DFT results

1. MgP$_2$Zn$_2$ [P$\bar{3}$m1]: DFT (r2SCAN) calculated density 4.17 g cm⁻³, signed distance to the hull of all other phases (positive above) -28 meV per atom, crystal binding energy relative to isolated atoms 2.77 eV atom⁻¹
2. Fe5Co4 [I4/mmm]: DFT (r2SCAN) calculated density 8.33 g cm⁻³, signed distance to the hull of all other phases (positive above) 53 meV per atom, crystal binding energy relative to isolated atoms 4.85 eV atom⁻¹, DOS at E$_F$ 0.43 per eV per atom
3. CGeO$_6$Sn [P312]: hybrid DFT (HSE06) calculated density 6.222 g cm⁻³, average nearest-neighbor distance ⟨d$_{NN}$⟩ 1.721 Å, unit cell dimension a 4.591 Å, length of lattice vector c 4.378 Å, average of the 6 shortest interatomic distances from the C site 1.651 Å
4. LaO$_5$TiY [P2$_1$/c]: DFT (r2SCAN) calculated density 5.09 g cm⁻³, signed distance to the hull of all other phases (positive above) 62 meV per atom, crystal binding energy relative to isolated atoms 7.02 eV atom⁻¹
5. Ba2CuTaTe5 [P-1]: DFT (r2SCAN) calculated density 6.14 g cm⁻³, signed distance to the hull of all other phases (positive above) 88 meV per atom, crystal binding energy relative to isolated atoms 4.08 eV atom⁻¹, DOS at E$_F$ 0.19 per eV per atom
6. SrCaLaBiO6 [Pc]: r2SCAN+rVV10 calculated density 6.44 g cm⁻³, signed distance to the hull of all other phases (positive above) -26 meV per atom, crystal binding energy relative to isolated atoms 5.51 eV atom⁻¹
7. GaMn$_2$Si [P2$_1$]: DFT (r2SCAN) calculated density 6.47 g cm⁻³, signed distance to the hull of all other phases (positive above) 116 meV per atom, crystal binding energy relative to isolated atoms 3.68 eV atom⁻¹, DOS at E$_F$ 0.43 per eV per atom
8. S$_5$SeSn$_3$TaTe$_2$ [Pm]: r2SCAN+rVV10 calculated density 5.505 g cm⁻³, average nearest-neighbor distance ⟨d$_{NN}$⟩ 2.580 Å, unit cell dimension a 6.275 Å, unit-cell edge length b 3.735 Å, length of lattice vector c 13.28 Å, conventional-cell β 91.36 degrees
9. CdIn$_4$SSb$_4$ [R3m]: r2SCAN+rVV10 calculated density 5.51 g cm⁻³, signed distance to the hull of all other phases (positive above) 36 meV per atom, crystal binding energy relative to isolated atoms 2.90 eV atom⁻¹, DOS at E$_F$ 0.00 per eV per atom
10. trinickel phosphide [Pm$\bar{3}$m]: DFT (r2SCAN) calculated density 8.25 g cm⁻³, signed distance to the hull of all other phases (positive above) 203 meV per atom, crystal binding energy relative to isolated atoms 4.57 eV atom⁻¹, DOS at E$_F$ 0.83 per eV per atom [expt.: Ni3P (I-4): density 7.833 g/cm³ (x-ray)]
11. CuNdO$_3$ [Pm$\bar{3}$m]: DFT (PBEsol) calculated density 7.913 g cm⁻³, average nearest-neighbor distance ⟨d$_{NN}$⟩ 2.042 Å, unit cell dimension a 3.772 Å, average of the 12 shortest interatomic distances from the Nd site 2.667 Å
12. PoRa [P6$_3$/mmc]: DFT (r2SCAN) calculated density 7.08 g cm⁻³, signed distance to the hull of all other phases (positive above) 37 meV per atom, crystal binding energy relative to isolated atoms 3.56 eV atom⁻¹
13. BiHg$_4$LiS$_3$ [P$\bar{4}$3m]: r2SCAN+rVV10 calculated density 7.65 g cm⁻³, signed distance to the hull of all other phases (positive above) 350 meV per atom, crystal binding energy relative to isolated atoms 1.91 eV atom⁻¹
14. Au$_3$Fe$_3$MoSnZn [P4mm]: DFT (r2SCAN) calculated density 11.75 g cm⁻³, signed distance to the hull of all other phases (positive above) 68 meV per atom, crystal binding energy relative to isolated atoms 3.87 eV atom⁻¹
15. 3R-cuprous ferrite: r2SCAN+U calculated density 5.50 g cm⁻³ [expt.: density 5.52 g/cm³ (delafossite, synthetic)]
16. YbSi3 [I4/mmm]: DFT (r2SCAN) calculated density 6.28 g cm⁻³, signed distance to the hull of all other phases (positive above) 111 meV per atom, crystal binding energy relative to isolated atoms 4.31 eV atom⁻¹, DOS at E$_F$ 0.56 per eV per atom